Q: What does optB86b-vdW give for tin ditelluride (space group R3̄m)?
A: The volume of the conventional unit cell (hexagonal axes) is 282.4 Å³ and the number of formula units Z is 3.